Computed values

We ran r²SCAN on a disordered solid solution of Y1.25Gd0.75Ti2O7 (No. 227) and found that its mean nearest neighbour distances (Gd–O) is 2.43 Å and its mean nearest neighbour distances (Y–O) is 2.41 Å.
We ran r²SCAN on a random alloy of Zr0.875Sn0.125O2 (P21/c) and found that its mean nearest neighbour distances (Zr–O) is 2.17 Å and its mean nearest neighbour distances (Sn–O) is 2.17 Å.
We ran r²SCAN on a disordered solid solution of Cu0.062Zn0.938O (No. 186) and found that its mean nearest neighbour distances (Zn–O) is 1.97 Å and its mean nearest neighbour distances (Cu–O) is 1.98 Å.
When a disordered solid solution of W0.048Sn0.952S2 (No. 164) is calculated with r2SCAN+rVV10, the mean nearest neighbour distances (Sn–S) is 2.57 Å and the mean nearest neighbour distances (W–S) is 2.45 Å.
When a disordered solid solution of Mo0.25Hf0.75O2 (No. 14) is calculated with r²SCAN, the mean nearest neighbour distances (Hf–O) is 2.14 Å and the mean nearest neighbour distances (Mo–O) is 2.11 Å.
We ran r²SCAN on a random alloy of Ti2Al0.25In0.75C (P63/mmc) and found that its mean nearest neighbour distances (Ti–Al) is 2.97 Å, its mean nearest neighbour distances (Ti–In) is 3.00 Å, its mean nearest neighbour distances (Al–Al) is 3.04 Å, its mean nearest neighbour distances (Al–In) is 3.10 Å and its mean nearest neighbour distances (In–In) is 3.13 Å.
When a random alloy of LaSc0.5Rh0.5O3 (Pnma) is calculated with r²SCAN, the mean nearest neighbour distances (Sc–O) is 2.08 Å and the mean nearest neighbour distances (Rh–O) is 2.06 Å.
We ran r2SCAN+U on a disordered solid solution of Mn0.5V0.5O2 (No. 62) and found that its mean nearest neighbour distances (V–O) is 1.93 Å and its mean nearest neighbour distances (Mn–O) is 1.91 Å.
When a random alloy of ScPd2Sn0.25Al0.75 (Fm-3m) is calculated with r²SCAN, the mean nearest neighbour distances (Pd–Sn) is 2.85 Å and the mean nearest neighbour distances (Pd–Al) is 2.74 Å.
We ran r²SCAN on a disordered solid solution of Cu0.375Mg0.625WO4 (No. 13) and found that its mean nearest neighbour distances (Mg–O) is 2.10 Å and its mean nearest neighbour distances (Cu–O) is 2.09 Å.
When a disordered solid solution of Mn0.25Sc0.75S (No. 225) is calculated with r²SCAN, the mean nearest neighbour distances (Sc–S) is 2.61 Å and the mean nearest neighbour distances (Mn–S) is 2.58 Å.
When a disordered solid solution of Pt0.746Cu0.254 (No. 225) is calculated with r²SCAN, the mean nearest neighbour distances (Cu–Cu) is 2.70 Å, the mean nearest neighbour distances (Cu–Pt) is 2.71 Å and the mean nearest neighbour distances (Pt–Pt) is 2.75 Å.
We ran r²SCAN on a disordered solid solution of CaZr0.375Sn0.625O3 (No. 62) and found that its mean nearest neighbour distances (Sn–O) is 2.07 Å and its mean nearest neighbour distances (Zr–O) is 2.09 Å.
We ran r2SCAN+rVV10 on a disordered solid solution of Hg0.067Pb0.933Te (No. 225) and found that its mean nearest neighbour distances (Pb–Te) is 3.24 Å and its mean nearest neighbour distances (Hg–Te) is 3.14 Å.
We ran r2SCAN+rVV10 on a disordered solid solution of Hf0.05W0.95Se2 (No. 194) and found that its mean nearest neighbour distances (W–Se) is 2.53 Å and its mean nearest neighbour distances (Hf–Se) is 2.62 Å.